α-V2O5 (Pmmn, #59); r2SCAN+rVV10; 11 component of the elastic stiffness tensor in Voigt notation 270 GPa; 12 component of the elastic stiffness tensor in Voigt notation 131 GPa; 13 component of the elastic stiffness tensor in Voigt notation 41.6 GPa; 22 component of the elastic stiffness tensor in Voigt notation 221 GPa; 23 component of the elastic stiffness tensor in Voigt notation 57.0 GPa; 33 component of the elastic stiffness tensor in Voigt notation 48.5 GPa